At the DFT-r2SCAN level, tetragonal RaHgBr4 (I41/amd) shows a r2SCAN-calculated gap in the absence of spin-orbit effects of 2.77 eV. At the r2SCAN+rVV10 level, rhombohedral IrSe2F (R3m) shows an electron eff. mass (ab plane) of 1.0 m_0 and a m_e* along c of 18 m_0. According to r2SCAN+rVV10, monoclinic Ge2SeS (P21/m) (for T = 300 K) has a κ_lat of 4.2 W/(m·K), an isotopically pure κ_ph of 4.4 W/(m·K), a phonon thermal conductivity for a grain size of 100 nm of 3.1 W/(m·K), a phonon thermal diffusivity of 2.4 mm²/s, an isochoric heat capacity per unit volume of 1.75 MJ/(m³ K) and an anharmonic phonon linewidth as a percentage of phonon frequency (weighted by heat capacity) of 1.3. At the DFT-HSE06 level, orthorhombic Cs2RbBr3 (Immm) shows a calculated smallest valence-to-conduction band separation at the same k-point of 5.53 eV, a calculated band gap with SOC of 5.35 eV and a calculated minimum direct band gap with spin-orbit coupling of 5.35 eV. According to DFT-r2SCAN, tetragonal Cr2FeGaN (P4/mmm) has a K_0 of 130 GPa. According to r2SCAN+SOC, a (110)-oriented tetragonal VRh3Ga2 surface (P4/mmm) (slab thickness = 6.0 Å) (remark: doubtful: it includes the strain energy of another functional's geometry) has a γ_surf of 1.89 J/m2. According to r2SCAN with spin–orbit coupling, valence-band holes in stillwellite-type calcium borophosphate has a Seebeck coefficient at 600 K and a carrier concentration of 1e+18 cm⁻³ of 726 μV/K, a Seebeck coefficient at 600 K and a carrier concentration of 1e+19 cm⁻³ of 528 μV/K, a Seebeck coefficient at 600 K and a carrier concentration of 1e+20 cm⁻³ of 329 μV/K and a Seebeck coefficient at 600 K and a carrier concentration of 1e+21 cm⁻³ of 128 μV/K. According to rVV10, a freestanding sheet of orthorhombic MoReS3Te (Pmn21) (layer count 4) has a cleavage energy of 0.54 J/m2. At the HSE06 with spin–orbit coupling level, valence-band holes in monoclinic Ba6OSe3S2 (C2/m) shows a maximum power factor per unit relaxation time (PF/τ) at 300 K of 9.7 ×10¹⁰ W/(m K² s), a maximum power factor per unit relaxation time (PF/τ) at 600 K of 27 ×10¹⁰ W/(m K² s) and a maximum power factor per unit relaxation time (PF/τ) at 900 K of 39 ×10¹⁰ W/(m K² s). According to r2SCAN+rVV10, rhombohedral Cs5Rb3Cl8 (R-3m) has a V_zz at the Rb nucleus of -0.84 ×10²¹ V/m², an EFG asymmetry parameter η at the Rb site of 0.97, a Rb quadrupolar coupling constant C_Q (absolute value) of 2.73 MHz and a Rb NQR frequency ν_NQR (highest line) of 1.56 MHz. At the DFT-r2SCAN level, rhombohedral NaRa3RuO6 (R-3c) shows a hull distance of 0.0 meV atom⁻¹, an E_coh of 4.85 eV atom⁻¹, a theoretical density of 7.92 g/cm^3 and a formation energy per atom including spin-orbit coupling of -2.236 eV atom⁻¹. At the DFT-r2SCAN level, the (100) surface plane of monoclinic SiO2 (silica) (P21/c) (O termination above Si) shows an E − E_VBM of occupied surface states of 1.55 eV, an energy of the lowest unoccupied surface state below the CBM of 0.28 eV and a directionally averaged tensile surface stress of 0.2 N/m.